Computed values

Task: estimate the DFT (r2SCAN) result for BaCO3 in R3m.
Answer: conventional cell volume (hexagonal axes) 224.6 Å³ and number of formula units Z 3

Task: estimate the PET-MAD-S 1.6 (machine-learned potential) result for InGa2PAs2 in P3m1.
Answer: conventional cell volume 142.6 Å³, number of formula units Z 1 and volume per atom 23.76 Å³

Q: What does DFT (PBEsol) give for V5InC2 in Immm?
A: The conventional cell volume (16 atoms) is 188.5 Å³.

Task: estimate the hybrid DFT (HSE06) result for praseodymium oxide (Pr₂O₃) in R-3c, No. 167.
Answer: conventional cell volume (hexagonal axes) 514.8 Å³ and number of formula units Z 6

Q: What does DFT (PBEsol) give for C₂GeSi₇ in Imm2, No. 44?
A: The conventional cell volume is 319.5 Å³ and the number of formula units Z is 2.

Q: What does DFT (r2SCAN) give for TiPtCu₄ intermetallic in F-43m, No. 216?
A: The conventional cell volume (Z = 4) is 303.6 Å³.

Q: What does r2SCAN+rVV10 give for β-SbBr₃?
A: The conventional cell volume is 531.7 Å³ and the number of atoms in the cell is 16.

Q: What does DFT (PBEsol) give for scandium manganese zinc nitride (Sc₆MnZnN₂) in R32, No. 155?
A: The conventional cell volume (hexagonal axes, 30 atoms) is 492.6 Å³.

Q: What does PET-OMat-S+D3(BJ) (machine-learned potential) give for orthorhombic SiSe₂ in Ibam, No. 72?
A: The conventional cell volume (12 atoms) is 324.9 Å³ and the volume per atom is 27.07 Å³.

Q: What does r2SCAN+rVV10 give for gold lead phosphide (Au₂PbP₂) in Cmcm, No. 63?
A: The conventional cell volume is 416.6 Å³, the number of formula units Z is 4 and the volume per atom is 20.83 Å³.

Task: estimate the vdW-DF result for CdTaO3 in Pm-3m.
Answer: conventional cell volume 66.43 Å³, number of formula units Z 1 and volume per atom 13.29 Å³

Task: estimate the DFT (r2SCAN) result for lead zirconium oxide (Pb₆ZrO₈) in P2₁/c, No. 14.
Answer: conventional cell volume 610.2 Å³, number of atoms in the cell 30 and volume per atom 20.34 Å³